Simulation summary

Cu3Ag3Zn2 (space group Pm) by DFT (r2SCAN) → DOS(EF) 0.26 per eV per atom
Hf6CrTe2 (space group P-62m) by DFT (r2SCAN) → DOS(EF) 0.57 per eV per atom